Simulation summary

We ran DFT (r2SCAN) on Ca8Ag2Si (Cm) and found that its free-carrier plasma frequency is 1.57 eV, its square root of the mean-square Fermi velocity is 2.21 ×10⁵ m/s, its ρ·λ is 49.0 ×10⁻¹⁶ Ω m², its lowest plasma frequency ωp is 1.27 eV, its maximum plasma energy ħω_p is 1.72 eV and its ρ × λ (best axis) is 41.4 ×10⁻¹⁶ Ω m².
We ran DFT (r2SCAN) on BaLa₄Cu₅O₁₂ (P4/m, #83) and found that its conduction-band density-of-states effective mass is 1.2 m₀, its effective density of states in the conduction band at 300 K is 3.1e+19 cm⁻³, its E(next same-spin CB) − E(lowest CB) is 0.37 eV, its valence-band hole effective mass is 1.1 m₀, its density of states effective mass of holes is 4.6 m₀ and its effective valence band density of states (300 K) is 2.5e+20 cm⁻³.